DFT results

tetragonal Y4HfZn5 (P4/mmm) / r2SCAN meta-GGA / partial DOS of Y 4d states at EF per eV and Y atom 1.40 / partial DOS of Hf 5d states at EF per eV and Hf atom 1.01 / partial DOS of Zn 3d states at EF per eV and Zn atom 0.022
Y2ScCu4Ge2Si2 (Immm) / r2SCAN meta-GGA / partial DOS of Y 4d states at EF per eV and Y atom 0.25 / partial DOS of Sc 3d states at EF per eV and Sc atom 0.35 / partial DOS of Cu 3d states at EF per eV and Cu atom 0.074 / partial DOS of Ge 4s states at EF per eV and Ge atom 0.005 / partial DOS of Ge 4p states at EF per eV and Ge atom 0.088 / partial DOS of Si 3p states at EF per eV and Si atom 0.22
Zr6Bi2Sb (P-62m) / r2SCAN meta-GGA / partial DOS of Zr 4d states at EF per eV and Zr atom 1.17 / partial DOS of Bi 6s states at EF per eV and Bi atom 0.012 / partial DOS of Bi 6p states at EF per eV and Bi atom 0.11 / partial DOS of Sb 5s states at EF per eV and Sb atom 0.008 / partial DOS of Sb 5p states at EF per eV and Sb atom 0.10
trigonal HfCoCuAl (P-3m1) / r2SCAN meta-GGA / partial DOS of Hf 5d states at EF per eV and Hf atom 0.58 / partial DOS of Co 3d states at EF per eV and Co atom 0.59 / partial DOS of Cu 3d states at EF per eV and Cu atom 0.083 / partial DOS of Al 3p states at EF per eV and Al atom 0.42
Mg3IrIn3 (P63/mmc) / r2SCAN meta-GGA / partial DOS of Ir 5d states at EF per eV and Ir atom 0.58 / partial DOS of In 5s states at EF per eV and In atom 0.11 / partial DOS of In 5p states at EF per eV and In atom 0.46
hexagonal MnAuZn (P-62m) / r2SCAN meta-GGA / partial DOS of Mn 3d states at EF per eV and Mn atom 0.46 / partial DOS of Au 5d states at EF per eV and Au atom 0.053 / partial DOS of Zn 3d states at EF per eV and Zn atom 0.007
Na3Ba7Pt2 (Cmmm) / r2SCAN meta-GGA / partial DOS of Ba 5d states at EF per eV and Ba atom 0.79 / partial DOS of Pt 5d states at EF per eV and Pt atom 0.058
orthorhombic RuIr5 (Cmmm) / r2SCAN meta-GGA / partial DOS of Ru 4d states at EF per eV and Ru atom 0.90 / partial DOS of Ir 5d states at EF per eV and Ir atom 0.68
orthorhombic La6Co2Ag (Immm) / r2SCAN meta-GGA / partial DOS of La 5d states at EF per eV and La atom 0.79 / partial DOS of La 4f states at EF per eV and La atom 0.074 / partial DOS of Co 3d states at EF per eV and Co atom 0.39 / partial DOS of Ag 4d states at EF per eV and Ag atom 0.041
tetragonal ScTa4Mn5 (P4/mmm) / r2SCAN meta-GGA / partial DOS of Sc 3d states at EF per eV and Sc atom 1.19 / partial DOS of Ta 5d states at EF per eV and Ta atom 0.28 / partial DOS of Mn 3d states at EF per eV and Mn atom 0.44
monoclinic Sc2ZrSe4 (C2/m) / r2SCAN meta-GGA / partial DOS of Sc 3d states at EF per eV and Sc atom 0.28 / partial DOS of Zr 4d states at EF per eV and Zr atom 0.42 / partial DOS of Se 4p states at EF per eV and Se atom 0.028
orthorhombic Ba2SrAlGe2 (Ibam) / r2SCAN meta-GGA / partial DOS of Ba 5d states at EF per eV and Ba atom 0.46 / partial DOS of Sr 4d states at EF per eV and Sr atom 0.35 / partial DOS of Al 3p states at EF per eV and Al atom 0.11 / partial DOS of Ge 4s states at EF per eV and Ge atom 0.013 / partial DOS of Ge 4p states at EF per eV and Ge atom 0.095
orthorhombic Fe2AuO (Ima2) / r2SCAN meta-GGA / partial DOS of Fe 3d states at EF per eV and Fe atom 0.52 / partial DOS of Au 5d states at EF per eV and Au atom 0.042 / partial DOS of O 2p states at EF per eV and O atom 0.059
orthorhombic Mg5Rh6Sb (Immm) / r2SCAN meta-GGA / partial DOS of Rh 4d states at EF per eV and Rh atom 0.41 / partial DOS of Sb 5s states at EF per eV and Sb atom 0.025 / partial DOS of Sb 5p states at EF per eV and Sb atom 0.21
orthorhombic MgRuO4 (Pnc2) / r2SCAN meta-GGA / partial DOS of Ru 4d states at EF per eV and Ru atom 0.65 / partial DOS of O 2p states at EF per eV and O atom 0.24
tetragonal CuAuZn (I4mm) / r2SCAN meta-GGA / partial DOS of Cu 3d states at EF per eV and Cu atom 0.082 / partial DOS of Au 5d states at EF per eV and Au atom 0.063 / partial DOS of Zn 3d states at EF per eV and Zn atom 0.007
tetragonal LiRhSn4 (I4/mcm) / r2SCAN meta-GGA / partial DOS of Rh 4d states at EF per eV and Rh atom 0.32 / partial DOS of Sn 5s states at EF per eV and Sn atom 0.065 / partial DOS of Sn 5p states at EF per eV and Sn atom 0.15
orthorhombic Sc2Ru3Al (Cmmm) / r2SCAN meta-GGA / partial DOS of Sc 3d states at EF per eV and Sc atom 0.30 / partial DOS of Ru 4d states at EF per eV and Ru atom 1.06 / partial DOS of Al 3p states at EF per eV and Al atom 0.28
cubic Nb6MoRh (Pm-3) / r2SCAN meta-GGA / partial DOS of Nb 4d states at EF per eV and Nb atom 0.73 / partial DOS of Mo 4d states at EF per eV and Mo atom 0.82 / partial DOS of Rh 4d states at EF per eV and Rh atom 0.38
tetragonal Ta2MoZn (P4/mmm) / r2SCAN meta-GGA / partial DOS of Ta 5d states at EF per eV and Ta atom 0.35 / partial DOS of Mo 4d states at EF per eV and Mo atom 0.20 / partial DOS of Zn 3d states at EF per eV and Zn atom 0.009
La8Bi3SbTe4 (R-3m) / r²SCAN+rVV10 / partial DOS of La 5d states at EF per eV and La atom 0.67 / partial DOS of La 4f states at EF per eV and La atom 0.13 / partial DOS of Bi 6s states at EF per eV and Bi atom 0.002 / partial DOS of Bi 6p states at EF per eV and Bi atom 0.094 / partial DOS of Sb 5s states at EF per eV and Sb atom 0.003 / partial DOS of Sb 5p states at EF per eV and Sb atom 0.076
PdVSe4 (Cm) / r²SCAN+rVV10 / partial DOS of Pd 4d states at EF per eV and Pd atom 0.15 / partial DOS of V 3d states at EF per eV and V atom 0.10 / partial DOS of Se 4p states at EF per eV and Se atom 0.15
cubic HoCu4Cd (F-43m) / r2SCAN meta-GGA / partial DOS of Ho 5d states at EF per eV and Ho atom 0.69 / partial DOS of Cu 3d states at EF per eV and Cu atom 0.11 / partial DOS of Cd 4d states at EF per eV and Cd atom 0.007
AgTi2Te4 (P2/m) / r²SCAN+rVV10 / partial DOS of Ag 4d states at EF per eV and Ag atom 0.047 / partial DOS of Ti 3d states at EF per eV and Ti atom 1.35 / partial DOS of Te 5s states at EF per eV and Te atom 0.011 / partial DOS of Te 5p states at EF per eV and Te atom 0.15
monoclinic La2NiAg (P2_1/m) / r2SCAN meta-GGA / partial DOS of La 5d states at EF per eV and La atom 1.06 / partial DOS of La 4f states at EF per eV and La atom 0.095 / partial DOS of Ni 3d states at EF per eV and Ni atom 0.31 / partial DOS of Ag 4d states at EF per eV and Ag atom 0.039
monoclinic Ag4CuCl7 (Cm) / r²SCAN+U+rVV10 / partial DOS of Ag 4d states at EF per eV and Ag atom 0.64 / partial DOS of Cu 3d states at EF per eV and Cu atom 0.15 / partial DOS of Cl 3p states at EF per eV and Cl atom 0.49
tetragonal Pt4Cu2In2B (I4/mmm) / r2SCAN meta-GGA / partial DOS of Pt 5d states at EF per eV and Pt atom 0.43 / partial DOS of Cu 3d states at EF per eV and Cu atom 0.090 / partial DOS of In 5s states at EF per eV and In atom 0.080 / partial DOS of In 5p states at EF per eV and In atom 0.36 / partial DOS of B 2p states at EF per eV and B atom 0.33
tetragonal BaPdSn6 (P4/mmm) / r2SCAN meta-GGA / partial DOS of Ba 5d states at EF per eV and Ba atom 0.55 / partial DOS of Pd 4d states at EF per eV and Pd atom 0.28 / partial DOS of Sn 5s states at EF per eV and Sn atom 0.15 / partial DOS of Sn 5p states at EF per eV and Sn atom 0.39
Mn5Co6Sb (Immm) / r2SCAN meta-GGA / partial DOS of Mn 3d states at EF per eV and Mn atom 0.59 / partial DOS of Co 3d states at EF per eV and Co atom 0.57 / partial DOS of Sb 5s states at EF per eV and Sb atom 0.035 / partial DOS of Sb 5p states at EF per eV and Sb atom 0.11
tetragonal SrPdPtSi2 (I-4m2) / r2SCAN meta-GGA / partial DOS of Sr 4d states at EF per eV and Sr atom 0.46 / partial DOS of Pd 4d states at EF per eV and Pd atom 0.35 / partial DOS of Pt 5d states at EF per eV and Pt atom 0.45 / partial DOS of Si 3p states at EF per eV and Si atom 0.48
Cu3TiS4 (P-43m) / r2SCAN meta-GGA / partial DOS of Cu 3d states at EF per eV and Cu atom 1.01 / partial DOS of Ti 3d states at EF per eV and Ti atom 0.52 / partial DOS of S 3p states at EF per eV and S atom 0.81
tetragonal Ca2TiIr3Ge4 (P-4m2) / r2SCAN meta-GGA / partial DOS of Ca 3d states at EF per eV and Ca atom 0.26 / partial DOS of Ti 3d states at EF per eV and Ti atom 1.16 / partial DOS of Ir 5d states at EF per eV and Ir atom 0.62 / partial DOS of Ge 4s states at EF per eV and Ge atom 0.051 / partial DOS of Ge 4p states at EF per eV and Ge atom 0.36